Ce2AsO2 [I4/mmm] was studied in PBEsol (remark: other calculations of this phase find no net moment), where its total spin moment per formula unit equals 0.99 μB.